First-principles data

We ran HSE06 on substitutional Se on the O site (site 5 of 6) in bismuth tetratitanate (Bi₂Ti₄O₁₁) (No. 2) (1 in 22) (remark: doubtful: the cells may differ in a second way, such as a distortion that only some of them made, so their differences needn't come from the stated change) and found that its a-axis length is 14.44 Å, its unit cell dimension b is 4.216 Å, its c-axis length is 10.04 Å, its average distance from the impurity site to the 3 nearest atoms is 2.542 Å and its lattice volume change on a per-atom basis is 9.583 %.

When AgI₆K₃Tl₂ (No. 12) is calculated with r²SCAN+rVV10, the V/N is 40 Å^3/atom.

We ran r²SCAN+rVV10 on K2SmTmTe4 (P2/m) and found that its valence-band separation Ev1 − Ev2 is 0.00 eV.

When MgCdTe2 (Pmn21) is calculated with r²SCAN+rVV10, the hole effective mass along [100] is 0.41 m₀, the hole effective mass along the c axis is 1.3 m₀ and the hole mass along the b-axis is 1.6 m₀.

We ran r²SCAN on Ir₅V (No. 65) and found that its V–Ir nearest-neighbor distance is 2.65 Å and its nearest-neighbour Ir–Ir distance is 2.66 Å.

We ran HSE06 on CsNp2O7 (P2/m) and found that its calculated band gap Eg is 2.2 eV.

When P63mc ZnO(0001)B on Fd-3m Si(111), fit 3 is calculated with r²SCAN+rVV10, the shortest distance across the interface is 1.71 Å.

When Am₂CeO₄ (No. 55) is calculated with r²SCAN+U, the DOS at EF is 1.13 per eV per atom.

We ran r²SCAN on Ba8Bi4O17 (P1) and found that its highest longitudinal-optic (LO) polar mode frequency is 621 cm-1.

We ran r²SCAN+rVV10 on Br₆TaTl (No. 15) and found that its me* (DOS) is 1.5 m₀, its NC (300 K) is 4.8e+19 per cm³, its energy separation to the next conduction band is 0.14 eV, its mh* is 1.6 m₀, its valence band DOS mass is 1.8 m₀ and its 300 K effective density of valence-band states NV is 6e+19 per cm³.

We ran r²SCAN on Y2In3 (Fdd2) and found that its Y 4d PDOS per atom integrated over occupied states is 2.0, its occupied Y 4d band centre relative to EF is -1.73 eV, its In 5s PDOS per atom integrated over occupied states is 1.1, its occupied In 5s band centre relative to EF is -5.70 eV, its In 5p PDOS per atom integrated over occupied states is 2.2 and its occupied In 5p band centre relative to EF is -2.57 eV.

We ran r²SCAN on Mg2PtGa (P63/mmc) and found that its real part ε1 of the complex permittivity for 633 nm light is 3.7 and its imaginary part of the dielectric function at 633 nm is 14.

We ran r²SCAN on Ta3GaSi (Cmmm) and found that its ε2 at 0.5 eV excluding the intraband (Drude) term is 66, its ε2 at 0.75 eV excluding the intraband (Drude) term is 43, its ε2 at 1 eV excluding the intraband (Drude) term is 39, its ε2 at 1.25 eV excluding the intraband (Drude) term is 30, its ε2 at 1.5 eV excluding the intraband (Drude) term is 26 and its ε2 at 2 eV excluding the intraband (Drude) term is 20.

When V3Al2N (P4132) is calculated with r²SCAN, the magnitude of CQ(Al) is 2.55 MHz, the highest NQR transition frequency for Al is 0.765 MHz, the electric field gradient (EFG) Vzz at nitrogen nuclei is -0.85 ×10²¹ V/m², the electric field gradient asymmetry η at the nitrogen nucleus is 0.00, the magnitude of CQ(N) is 0.421 MHz and the highest NQR transition frequency for N is 0.316 MHz.

We ran r²SCAN with HSE06 band edges on substitutional Na on the Ge site in zincblende GeSi (remark: further charges may be stable) and found that its full width at half maximum of the emission band at 300 K for hole capture at charge -2 is 0.23 eV.

We ran r²SCAN+rVV10 on TcH2Br6 (C2/c) and found that its E_hull is 15 meV per atom, its cohesive energy (E_coh) is 2.66 eV/atom and its density is 4.11 g/cm^3.

When quadruple perovskite Cu₃Mn₄O₁₂Pr is calculated with r²SCAN+U, the Pr 5d PDOS at EF (states/eV/Pr atom) is 0.004, the Cu 3d PDOS at EF (states/eV/Cu atom) is 0.050, the Mn 3d PDOS at EF (states/eV/Mn atom) is 0.39 and the O 2p PDOS at EF (states/eV/O atom) is 0.079.

When Bi₂DyRb₃Te₆ (No. 12) is calculated with HSE06 (remark: 4f levels left out), the calculated band gap Eg is 2.2 eV.

When the (101) surface of C₂SiTh (No. 122) is calculated with r²SCAN, the surface energy is 1.4 J/m2.

When a film, in (101̄0) orientation, of GaPt₂Y (about 11 Å thick (on the ordered crystal's own axes)) is calculated with WC, the E_vac − EF is 3.5 eV.

When SrCuIn (C2/m) is calculated with r²SCAN, the K0 is 37 GPa.

We ran r²SCAN on Al₄AuLa₂Pt₃ (No. 115) and found that its DOS at EF is 0.67 per eV per atom.

We ran r²SCAN + spin-orbit coupling on holes in Zn2In2S5 (R3m) (remark: The undoped crystal's own electrons and holes change the coefficient by 10 μV/K or more up to 10¹⁹ per cm³ at 600 K and up to 10¹⁹ at 900 K, and the second set's often at heavier doping and lower temperature too. Those values, of which some even have their sign reversed, hang on the gap, and on giving electrons and holes the same relaxation time. r2SCAN usually makes a gap too narrow. HSE06 gives these bands a gap of 0.85 eV) and found that its peak τ-scaled power factor σS²/τ at 300 K is 7.4 ×10¹⁰ W/(m K² s), its peak τ-scaled power factor σS²/τ at 600 K is 15 ×10¹⁰ W/(m K² s) and its peak τ-scaled power factor σS²/τ at 900 K is 20 ×10¹⁰ W/(m K² s).

When Ti4ZnSnC2 (P-6m2) is calculated with r²SCAN, the ε2 at 3 eV excluding the intraband (Drude) term is 15 and the ε2 at 5 eV excluding the intraband (Drude) term is 11.

When Al on Zn's site in Zn2TeSe (I-42d) is calculated with r²SCAN+rVV10 with HSE06 band edges, the ε(0/+1) − Ev is 2.27 eV and the Ec − ε(0/+1) is 0.02 eV.

We ran PBEsol on GaMn₂N (No. 194) and found that its density is 7.55 g/cm^3 and its energy above the lowest-energy combination of other phases is 52 meV per atom.

We ran r²SCAN on GeHfO₆Zn₂ (No. 146) and found that its formation energy from the elements is -2.3 eV/atom.

When C12H21NO3S (P21) is calculated with r²SCAN+rVV10, the V/N is 9 Å^3/atom.

We ran r²SCAN on AgAuY₂ (No. 225) and found that its formation energy from the elements is -0.6 eV/atom.

We ran r²SCAN+rVV10 on Ag3CuIn4Te8 (P-4) and found that its E_hull is 5 meV per atom, its cohesive energy (E_coh) is 3.09 eV/atom, its density is 5.96 g/cm^3 and its E_form (SOC) is -0.316 eV/atom.

When SrTaSb2 (R-3m) is calculated with MACE-MPA-0 (machine-learned potential) (remark: without LO-TO splitting), the highest Γ-point phonon frequency is 148 cm-1.

We ran r²SCAN on CuLaPdY (No. 38) and found that its plasma energy ħω_p is 3.61 eV, its square root of the mean-square Fermi velocity is 3.72 ×10⁵ m/s, its λ × ρ0 is 15.5 ×10⁻¹⁶ Ω m², its plasma frequency along the direction where it is lowest is 2.93 eV, its largest principal plasma frequency is 4.01 eV and its electrical resistivity times electron mean free path (ρ·λ) for transport along the best axis is 12.5 ×10⁻¹⁶ Ω m².